First-principles data

| formula | symmetry | case | method | remark | result |
|---|---|---|---|---|---|
| V4O3F9 | P1, #1 | - | DFT-HSE06 | - | calculated E_gap 2.3 eV |
| body-centered cubic Ta(100) grown on cubic Cs2PbCl6(100) | - | - | r²SCAN+rVV10 | - | shortest film–substrate distance 2.54 Å; interfacial dipole -0.990 eV |
| AgBiF4 | P4/mmm, #123 | - | DFT-r2SCAN | - | electron DOS effective mass 0.52 mₑ; effective density of states at the conduction band edge at 300 K 9.3e+18 per cm³; energy difference between the first and second conduction bands 3.35 eV; m_h 12 mₑ; density of states effective mass of holes 26 mₑ; effective density of states for holes at T = 300 K 3.3e+21 per cm³ |
| C5H5N2NaO4 | P-1, #2 | n-type conduction | r²SCAN+SOC | The electrons are so heavy that they may hop rather than move in bands, which the calculation assumes | Seebeck coefficient (1e+18 cm⁻³ doping, 600 K) -778 uV/K; Seebeck coefficient (1e+19 cm⁻³ doping, 600 K) -580 uV/K; Seebeck coefficient (1e+20 cm⁻³ doping, 600 K) -381 uV/K; Seebeck coefficient (1e+21 cm⁻³ doping, 600 K) -179 uV/K |
| HgBiAs | R3m | - | r²SCAN+rVV10 | - | number of electrons in occupied 4s states per As atom 1.8; centroid of the occupied As 4s PDOS (E_F = 0) -10.86 eV; number of electrons in occupied 4p states per As atom 3.6; centroid of the occupied As 4p PDOS (E_F = 0) -3.27 eV |
| SbP4O12 | C2/c, #15 | - | DFT-r2SCAN | - | E(VB) − E(VB−1) in the spin channel of the valence-band maximum 0.00 eV |
| Sr3NiGe2O8 | P-3m1, #164 | - | r²SCAN+U | - | V_zz at the Ni nucleus 0.012 ×10²¹ V/m²; asymmetry parameter of the electric field gradient at Ni 0.82; Ni quadrupolar coupling magnitude 0.049 MHz; highest NQR transition frequency for Ni 0.027 MHz; V_zz at the Ge nucleus -7.91 ×10²¹ V/m²; asymmetry parameter of the electric field gradient at Ge 0.01 |
| silicon-oxygen glass (33.3 at.% Si and 66.7 at.% O) | - | Bi incorporated on the Si site (BiSi), mean over sites | DFT-r2SCAN | the same calculation in HSE06 failed its lab check; a learned potential made the glass | (+/0) donor level above the valence band 0.81 eV; (0/−) acceptor level above the valence band 2.05 eV; (−/2−) double acceptor level above the valence band 6.69 eV |
| AgCuCdSiSe4 | I-4, #82 | Cd antisite on the Ag site (CdAg) | DFT-HSE06 | - | (+/0) donor level above the valence band 1.36 eV; (+/0) donor level below the conduction band 0.01 eV |
| Ca2Ta2O7 | Cmc21 | - | DFT-r2SCAN | - | a-axis hole mass m_h,a 1.2 mₑ; m*_h,∥c 5.7 mₑ |
| La2AgIn | P4/mmm, #123 | - | DFT-r2SCAN | - | Fermi-level density of states 0.82 per eV per atom |
| Pd3AuZn | C2/c, #15 | - | SevenNet-0 (machine-learned potential) | - | frequency of the lowest Γ-point optical mode (negative values denote imaginary frequencies) 26.07 cm^-1 |